DFT results

## Cd2 Cs1 H3 O10 S2 (space group C2/m, No. 12)
r2SCAN meta-GGA results
unit cell volume: 466.4 Å³
number of formula units Z: 2
volume per atom: 12.96 Å³

## Cd5 Mg1 S4 Te2 (space group P3m1, No. 156)
PBEsol+D3(BJ) results
unit cell volume (12 atoms): 316.9 Å³

## S4 Sb1 Ti2 Tl1 (space group R-3m, No. 166)
r2SCAN meta-GGA results
unit-cell volume (hexagonal axes): 524.4 Å³
number of atoms in the cell: 24
volume per atom: 21.85 Å³

## Ta2NbN3 (space group Cm)
DFT-LDA results
conventional cell volume (Z = 2): 125.6 Å³

## C1 Fe2 Hf1 (space group Fm-3m, No. 225)
GGA-PBEsol results
cell volume V (16 atoms): 172.3 Å³
volume per atom: 10.77 Å³

## Cd4Te3S (space group R3m)
r2SCAN+rVV10 results
unit cell volume (hexagonal axes): 769.2 Å³
number of formula units Z: 3

## tetrafluoroammonium tetrafluoroborate (space group Pbcm, No. 57)
r2SCAN+rVV10 results
unit cell volume: 464.4 Å³
number of formula units Z: 4
volume per atom: 11.61 Å³

## BiSc(BO3)2 (space group R-3)
r2SCAN meta-GGA results
cell volume (hexagonal axes): 342.3 Å³
number of formula units Z: 3